Computed values

compound	space group	functional	ΔE_hull [meV atom⁻¹]	crystal binding energy relative to isolated atoms [eV/atom]	theoretical density [g/cm³]
C16H24N6O10	P-1, no. 2	r2SCAN+rVV10	254	4.62	1.63